Calculated properties

r2SCAN+rVV10 shifted to the HSE06 gap predicts that NH5VO6P (No. 29) has an a-axis refractive index at 589 nm of 1.96, a refractive index n along [010] at λ = 589 nm of 1.76 and a refractive index along the c axis at 589 nm of 1.84.
r2SCAN+rVV10 predicts that the (001) surface of Rh3IrS6 (P-1) (remark: may be polar) has a surface energy γ of 1.53 J m-2.
r2SCAN with HSE06 band edges predicts that a La_Ca center in MoCaSr2O6 (No. 14) (in the growth limit that most favours this defect) (remark: further charges may be stable) has a formation energy with the Fermi level at midgap of -1.04 eV.
PBEsol + SOC gives aurostibite (gold diantimonide) an rms Fermi velocity of 0.73 ×10⁶ m/s, an Allen–Dynes logarithmically averaged phonon energy of 7.5 meV, an α²F(ω)/ω-weighted RMS phonon energy of 10 meV, an electron-phonon coupling constant λ times mean square phonon energy of 46 meV², a phonon energy at 50% of the integrated e-ph coupling strength λ of 6.6 meV and a maximum phonon energy of 20 meV.